First-principles data

CsAgMgTe2 in I-4m2 by PBEsol+D3(BJ)-ATM -> lowest zone-center optical phonon frequency (negative if imaginary) 51.39 cm^-1, ⟨ε$_∞$⟩ 6.666, n$_{avg}$ (long-wavelength limit, mean over directions) 2.582, optical birefringence (extraordinary minus ordinary) -0.092
ordered Mn$_2$CoGe$_{0.5}$Si$_{0.5}$ in #115 by r²SCAN -> resistivity–mean free path product along the worst axis 35.0 ×10⁻¹⁶ Ω m², charge-current spin polarization P$_j$ 90 %
V$_6$Fe$_7$ in #166 by r²SCAN (remark: metallic, and in good metals electrons carry most of the heat) -> bulk-to-shear modulus ratio 1.75, longitudinal wave velocity 6.16 km/s, transverse elastic wave velocity v$_t$ 3.51 km/s, Debye-averaged speed of sound 3.90 km/s, Debye temperature θ$_D$ 503 K, minimum lattice thermal conductivity 1.4 W/m-K
Ag$_2$CdSiS$_3$Se in #8 by GGA-PBEsol -> bulk modulus 64 GPa
YAgS$_2$ in #62 by r²SCAN -> hole effective mass along c 0.62 m₀, a-axis hole mass m$_h$,a 0.91 m₀, hole effective mass along b 1.8 m₀
orthorhombic UFe2Al10(001) slab in Cmcm, no. 63 by r²SCAN -> surface energy σ 1.4 J m-2
Sn(IO$_3$)$_4$ in #2, $\mathrm{N_{O}}$ center, site 2i at 0.21 0.06 0.2 by r2SCAN+rVV10 with HSE06 band edges -> no-phonon line energy for electron trapping by the defect in charge state 0 2.51 eV, Franck-Condon shift d$_{FC}$ for capture of an electron by a center of charge 0 2.30 eV, mean phonon energy of the q → q − 1 electron-capture transition with q = 0 45 meV, classical nonradiative multiphonon (NMP) barrier for electron capture in charge state 0 0.00 eV
CaLaCuSi$_3$ in #69 by r²SCAN -> formation energy from the elements -0.7 eV/atom
C4H7CdN3O6S in P-1 by r2SCAN+rVV10 -> single-crystal elastic constant C44 10.5 GPa, single-crystal elastic constant C55 11.7 GPa, single-crystal elastic constant C66 16.0 GPa, single-crystal elastic constant C14 -3.5 GPa, single-crystal elastic constant C15 -0.1 GPa, single-crystal elastic constant C16 -3.0 GPa
Zr$_2$AlB$_2$ in #65 by r²SCAN -> L* (CIELAB colour) 74, a* 1, b* (CIELAB color) -2, CIELAB chroma C* 3
KPbTbBr$_6$ in #163 by r2SCAN+rVV10 shifted to the HSE06 gap -> long-wavelength index of refraction 1.88, clamped-ion dielectric permittivity ε(∞) 3.54, 589 nm refractive index 1.94, Δn(λ → ∞) 0.049, birefringence value (Δn) at λ = 589 nm 0.058, Abbe value 22
C$_{14}$H$_{19}$N$_2$O$_2$ in #9 by r2SCAN+rVV10 -> formation energy relative to the convex hull 173 meV per atom, cohesive energy per atom 4.69 eV/atom, ρ 1.27 g/cm3